Compound	Symmetry	System	Functional	Remark	Result
Y3WB7	Cmcm	electrons	HSE06 with spin–orbit coupling	-	S (300 K, doping 1e+18 cm⁻³) -28 μV K⁻¹; S (300 K, doping 1e+19 cm⁻³) -29 μV K⁻¹; S (300 K, doping 1e+20 cm⁻³) -35 μV K⁻¹; S (300 K, doping 1e+21 cm⁻³) -28 μV K⁻¹
SrTaAsO6	P312	electrons	r2SCAN with spin–orbit coupling	-	S (300 K, doping 1e+18 cm⁻³) -456 μV K⁻¹; S (300 K, doping 1e+19 cm⁻³) -262 μV K⁻¹; S (300 K, doping 1e+20 cm⁻³) -100 μV K⁻¹; S (300 K, doping 1e+21 cm⁻³) -29 μV K⁻¹
PtGeSeS2	No. 12	holes	HSE06 with spin–orbit coupling	-	S (300 K, doping 1e+18 cm⁻³) 477 μV K⁻¹; S (300 K, doping 1e+19 cm⁻³) 282 μV K⁻¹; S (300 K, doping 1e+20 cm⁻³) 110 μV K⁻¹; S (300 K, doping 1e+21 cm⁻³) 25 μV K⁻¹
zinc blende ZnTe	-	holes	HSE06 with spin–orbit coupling	-	S (300 K, doping 1e+18 cm⁻³) 450 μV K⁻¹; S (300 K, doping 1e+19 cm⁻³) 257 μV K⁻¹; S (300 K, doping 1e+20 cm⁻³) 96 μV K⁻¹; S (300 K, doping 1e+21 cm⁻³) 28 μV K⁻¹
Pt3In7	No. 229	holes	HSE06 with spin–orbit coupling	-	S (300 K, doping 1e+18 cm⁻³) 1 μV K⁻¹; S (300 K, doping 1e+19 cm⁻³) 1 μV K⁻¹; S (300 K, doping 1e+20 cm⁻³) 0 μV K⁻¹; S (300 K, doping 1e+21 cm⁻³) -3 μV K⁻¹
AgHg2AlTe4	No. 121	free carriers (electrons)	HSE06 with spin–orbit coupling	-	S (300 K, doping 1e+18 cm⁻³) -171 μV K⁻¹; S (300 K, doping 1e+19 cm⁻³) -54 μV K⁻¹
BiScSe3	P21/m	electrons	r2SCAN with spin–orbit coupling	The undoped crystal's own electrons and holes change the coefficient by 10 μV/K or more up to 10¹⁸ per cm³ at 600 K and up to 10¹⁹ at 900 K, and the second set's often at heavier doping and lower temperature too. Those values hang on the gap, and on giving electrons and holes the same relaxation time. r2SCAN usually makes a gap too narrow. HSE06 gives these bands a gap of 0.84 eV	S (300 K, doping 1e+18 cm⁻³) -445 μV K⁻¹; S (300 K, doping 1e+19 cm⁻³) -252 μV K⁻¹; S (300 K, doping 1e+20 cm⁻³) -95 μV K⁻¹; S (300 K, doping 1e+21 cm⁻³) -20 μV K⁻¹
Ga4SnO8	C2/m	holes	r2SCAN with spin–orbit coupling	-	S (300 K, doping 1e+18 cm⁻³) 723 μV K⁻¹; S (300 K, doping 1e+19 cm⁻³) 525 μV K⁻¹; S (300 K, doping 1e+20 cm⁻³) 327 μV K⁻¹; S (300 K, doping 1e+21 cm⁻³) 134 μV K⁻¹